Simulation summary

r2SCAN with HSE06 band edges run on BaSnSi3O9 [P-6c2], Al on Si's site (remark: further charges may be stable) finished: ZPL energy for electron capture by the 0 charge state = 3.86 eV, reorganization energy for electron capture by the q = 0 defect = 1.34 eV, average vibrational quantum for electron capture by a centre of charge 0 = 63 meV, Huang–Rhys factor (lower bound) for electron capture in the 0 charge state = 21.2, classical barrier for electron capture by multiphonon emission at a center of charge 0 = 1.18 eV, E_em (radiative e⁻ capture, initial charge 0) = 2.52 eV
r2SCAN with HSE06 band edges run on ZnCN2 [I-42d, tetragonal], H_i center finished: ZPL energy for electron capture by the 0 charge state = 2.72 eV, reorganization energy for electron capture by the q = 0 defect = 2.48 eV
r2SCAN with HSE06 band edges run on Sr4Bi2O9 [P2_1/c, monoclinic], N_O center, site 4e at 0.23 0.54 0.47 finished: ZPL energy for hole capture by the -1 charge state = 1.94 eV, structural relaxation energy after a defect of charge -1 captures a hole = 0.89 eV, average phonon energy for hole capture in charge state -1 = 40 meV, lower bound on the Huang–Rhys factor S for hole capture in charge state -1 = 22.1, classical hole capture barrier (q = -1) = 0.31 eV, free-to-bound emission peak (radiative hole capture, initial q = -1) = 1.04 eV
r2SCAN with HSE06 band edges run on HoAsO4 [I4_1/amd, tetragonal], Cl_O center finished: ZPL energy for hole capture by the -1 charge state = 3.36 eV, structural relaxation energy after a defect of charge -1 captures a hole = 1.29 eV, average phonon energy for hole capture in charge state -1 = 59 meV, lower bound on the Huang–Rhys factor S for hole capture in charge state -1 = 21.6, classical hole capture barrier (q = -1) = 0.83 eV, free-to-bound emission peak (radiative hole capture, initial q = -1) = 2.07 eV